{"formula": "TlPd₂S₃", "sg": "Pmm2", "xc": "DFT-r2SCAN", "total magnetic moment per atom [Bohr magnetons per atom]": 0.00}